We ran r2SCAN+rVV10 and r2SCAN on AuGaTe (P2_1/c) and found that its mean LO phonon frequency ω_LO is 18 meV.